Calculated properties

According to r²SCAN, Mn4Sc3HfTi8O24 in R3 (remark: the magnetic order is undecided) has a total magnetic moment of 15.00 μB/formula unit.
At the r²SCAN level, CaLuVO4 in Aem2 (remark: another spin order may be lower) shows a magnetic moment per formula unit of 2.00 μB.
According to r²SCAN, Bi4P3Te in Pm has a magnetic moment per formula unit of 0.00 μB.
At the r²SCAN+rVV10 level, tetragonal Cu10LiNi2S16Ta4 in P-4m2 (remark: the magnetic order is undecided) shows a total spin moment of 1.00 μB/formula unit.
At the r²SCAN level, NdNiSb2 in P4/nmm (remark: 4f moments left out) shows a magnetic moment of 0.00 μB/formula unit.
According to r²SCAN+rVV10, monoclinic LiO4SrV in P2_1 has a net moment m per formula unit of 0.00 μB.
At the r²SCAN+U level, triclinic FeMg3O4 in P-1 shows a total spin moment per formula unit of 0.00 μB.
At the r²SCAN-L level, FePt3 in P4/mmm shows a magnetic moment of 0.00 μB/formula unit.